Dy1 Na1 O2 (space group I41/amd, #141)
functional: r2SCANh
cell volume (Z = 4): 214.7 Å³
volume per atom: 13.42 Å³

N7 W3 Zr4 (space group C2/m, #12)
functional: GGA-PBEsol
unit cell volume: 310.3 Å³
number of atoms in the cell: 28

Co1 Mg1 Zn12 (space group C2/m, #12)
functional: SevenNet-l3i5 (machine-learned potential)
unit-cell volume: 423.9 Å³
number of formula units Z: 2

hexagonal ZnSe
functional: PBE+D3(BJ)
cell volume V (Z = 2): 91.55 Å³
volume per atom: 22.89 Å³

La2 Ru2 Si1 Sn1 (space group P4mm, #99)
functional: HSE
unit cell volume: 139.2 Å³
number of formula units Z: 1
volume per atom: 23.20 Å³

Al1 Nb1 O4 (space group F-43m, #216)
functional: WC
unit cell volume: 568.3 Å³
number of atoms in the cell: 24

V8Co (space group I4/mmm)
functional: GGA-PBEsol
unit cell volume: 225.1 Å³
number of formula units Z: 2

fluorite TiO2 (space group Fm-3m)
functional: SevenNet-l3i5 (machine-learned potential)
unit cell volume (Z = 4): 113.3 Å³

Mo3 Pt1 Rh2 (space group P-6m2, #187)
functional: GGA-PBEsol
conventional cell volume (6 atoms): 87.16 Å³
volume per atom: 14.53 Å³

C3 Nb1 Ta2 (space group C2/c, #15)
functional: PET-OMat-S (machine-learned potential)
conventional cell volume: 271.2 Å³
number of formula units Z: 4

Co2 Hf2 In1 Ir2 Pb1 (space group P-4m2, #115)
functional: PET-OMat-S (machine-learned potential)
unit cell volume (Z = 1): 138.7 Å³
volume per atom: 17.34 Å³

BeSnP2 (space group I-42d)
functional: r²SCAN
cell volume (Z = 4): 318.0 Å³